With DFT (r2SCAN), we obtain for La2B3C2 in P2/m a shear modulus of 39.0 GPa, a Young's modulus of 102 GPa, a Poisson ratio of 0.31, a density of 5.32 g/cm³, a hydrostatic bulk modulus of 75.5 GPa and a universal anisotropy index of 19.
Calculations on hole carriers in In₂F₃ in C2/m with r2SCAN+SOC yield a Seebeck coefficient at 900 K (doping 1e+18 per cm³) of 663 μV/K, a Seebeck coefficient at 900 K (doping 1e+19 per cm³) of 469 μV/K, a Seebeck coefficient at 900 K (doping 1e+20 per cm³) of 274 μV/K and a Seebeck coefficient at 900 K (doping 1e+21 per cm³) of 96 μV/K.
Calculations on As at the N position in gallium nitride with r2SCAN with HSE06 band edges yield a unpaired electrons (charge +2) of 0.00, a unpaired electrons (charge +1) of 1 and a unpaired electrons (charge 0) of 0.00.
With HSE12s+SOC, we obtain for CsAg2RhF6 in R-3 (+1.6% uniaxial strain along [11-20], other dimensions held) a theoretical band gap of 4.46 eV.
Calculations on La₄VOSe₆ in P6₃mc with DFT (r2SCAN) yield a mean on site force constant (La) of 116 N/m, a mean on site force constant (V) of 102 N/m, a mean on site force constant (O) of 106 N/m and a mean on site force constant (Se) of 90 N/m.
With r2SCAN+rVV10, we obtain for cyclopentadienylzirconium tribromide in P1̄ a field gradient Vzz (Zr) of -2.03 ×10²¹ V/m², a field gradient's asymmetry (Zr) of 0.35, a quadrupole coupling size (Zr) of 8.65 MHz and a highest NQR line (Zr) of 2.54 MHz.
With r2SCAN+D3(BJ), we obtain for a neutral vacancy on the Sr sublattice in SrMg₂In₆ in Immm (36-atom supercell, elemental reference states) a formation energy of 2.62 eV.
Calculations on Sr2SnSb2 in P4/mbm with r2SCAN+rVV10 yield a field gradient Vzz (Sr) of 2.70 ×10²¹ V/m², a field gradient's asymmetry (Sr) of 0.18, a quadrupole coupling size (Sr) of 19.9 MHz, a highest NQR line (Sr) of 3.31 MHz, a field gradient Vzz (Sn) of -23.2 ×10²¹ V/m² and a field gradient's asymmetry (Sn) of 0.00.